Computed values

Compound, Symmetry, System, Method, Lowest optical phonon at the zone centre (negative if imaginary) [cm⁻¹]
ScBi2AlGaN5, #8, -, GGA-PBEsol, 48.19
HgIn4P4S, #160, -, GGA-PBEsol, 24.45
LiCuGa2Se4, I-42m, "+1% uniaxial strain along [100], other dimensions held", PET-OMAD-S (machine-learned potential), 70.82
SnPb4S2Te3, #8, -, SevenNet-0 (machine-learned potential), 24.35
Bi2OS2, P4/nmm, +6.75% shear strain between [001] and [100], HSE06+D3, 21.85
V5Si, #65, -, GGA-PBEsol, 136.5
Ni7Cu2, #162, -, MEAM (force field), 125.8
Rb2ZnF6, Fm-3m, -, vdW-DF-cx, 69.53
BeHgS2, #115, -, LDA, 70.95
VGe2, I4/mmm, -, PET-OMat-S (machine-learned potential), 157.4
In2GaAsPSb, #8, sheared by +1.12% between the [100] and [010] axes, GGA-PBEsol, 45.56
La3Li2Sn2, #71, -, MACE-MPA-0 (machine-learned potential), 28.52
InAl2P2Sb, #156, -, GGA-PBEsol, 40.23
Hf3RuCN3, Pm-3m, -, SG4, -120.7
RbMgBi, #129, (110) in-plane biaxial strain of -2.25%, B1WC, 52.97
CsCoS2, Immm, -3.6% uniaxial strain along [001], GGA-PBEsol, 28.75